DFT results

| formula | space group | functional | remark | result |
|---|---|---|---|---|
| NiVAsO6 | #163 | r²SCAN+U | - | gap slope with pressure -7.3 meV/GPa; theoretical gap slope with log volume 1.14 eV; theoretical least direct gap slope with log volume 0.77 eV; log moment slope with log volume 0.05; hydrostatic bulk modulus 157 GPa |
| Mn3F8·12H2O | #2 | r²SCAN+U+rVV10 | - | gap slope with pressure -159 meV/GPa; theoretical gap slope with log volume 4.36 eV; theoretical least direct gap slope with log volume 4.32 eV; log moment slope with log volume 0.02; hydrostatic bulk modulus 27.3 GPa |
| BaZnOS | #63 | r2SCAN | - | gap slope with pressure -24.3 meV/GPa; theoretical gap slope with log volume 1.62 eV; theoretical least direct gap slope with log volume -3.88 eV; hydrostatic bulk modulus 66.5 GPa |
| KLa2NbO6 | #12 | r2SCAN | - | gap slope with pressure 2.6 meV/GPa; theoretical gap slope with log volume -0.26 eV; theoretical least direct gap slope with log volume -0.25 eV; hydrostatic bulk modulus 98.4 GPa |
| La2AgCuO2Se2 | #115 | r2SCAN | - | gap slope with pressure 47.0 meV/GPa; theoretical gap slope with log volume -3.53 eV; theoretical least direct gap slope with log volume -3.53 eV; hydrostatic bulk modulus 75.0 GPa |
| Ag7AlF12 | #2 | r2SCAN | - | gap slope with pressure 24.0 meV/GPa; theoretical gap slope with log volume -1.00 eV; theoretical least direct gap slope with log volume -0.52 eV; log moment slope with log volume -0.66; hydrostatic bulk modulus 41.5 GPa |
| LiFe2F6 | P42/mnm | r²SCAN+U | - | gap slope with pressure 22.3 meV/GPa; theoretical gap slope with log volume -1.96 eV; theoretical least direct gap slope with log volume -2.01 eV; log moment slope with log volume 0.02; hydrostatic bulk modulus 88.1 GPa |
| CaCrP2O7 | P-1 | r²SCAN+U | - | gap slope with pressure -49.4 meV/GPa; theoretical gap slope with log volume 3.33 eV; theoretical least direct gap slope with log volume 3.62 eV; log moment slope with log volume 0.05; hydrostatic bulk modulus 67.4 GPa |
| Ba2CaSe3 | #164 | r²SCAN+rVV10 | - | gap slope with pressure -45.1 meV/GPa; theoretical gap slope with log volume 1.99 eV; theoretical least direct gap slope with log volume 1.95 eV; hydrostatic bulk modulus 44.1 GPa |
| Na2BeSe2 | #72 | r2SCAN | - | gap slope with pressure 162 meV/GPa; theoretical gap slope with log volume -5.55 eV; theoretical least direct gap slope with log volume -5.11 eV; hydrostatic bulk modulus 34.3 GPa |
| Ag2BeSnS4 | I-42m | r2SCAN | - | gap slope with pressure 22.4 meV/GPa; theoretical gap slope with log volume -1.49 eV; theoretical least direct gap slope with log volume -1.49 eV; hydrostatic bulk modulus 66.2 GPa |
| GaZrMoO6 | #102 | r²SCAN+U | - | gap slope with pressure -0.5 meV/GPa; theoretical gap slope with log volume 0.12 eV; theoretical least direct gap slope with log volume 0.19 eV; log moment slope with log volume 0.43; hydrostatic bulk modulus 224 GPa |
| YAgTe2O8 | #82 | r2SCAN | - | gap slope with pressure -22.7 meV/GPa; theoretical gap slope with log volume 2.22 eV; theoretical least direct gap slope with log volume 1.99 eV; hydrostatic bulk modulus 98.1 GPa |
| CsCuO2 | #63 | r2SCAN | - | gap slope with pressure 5.9 meV/GPa; theoretical gap slope with log volume -0.18 eV; theoretical least direct gap slope with log volume 0.25 eV; hydrostatic bulk modulus 29.6 GPa |
| ErMn2O5 | #55 | r²SCAN+U | 4f levels left out; 4f moments left out | gap slope with pressure 6.6 meV/GPa; theoretical gap slope with log volume -1.15 eV; theoretical least direct gap slope with log volume -1.05 eV; log moment slope with log volume 0.28; hydrostatic bulk modulus 173 GPa |
| A-type Pr2O3 | - | r2SCAN | 4f levels left out | gap slope with pressure 12.9 meV/GPa; theoretical gap slope with log volume -1.61 eV; theoretical least direct gap slope with log volume -0.03 eV; hydrostatic bulk modulus 125 GPa |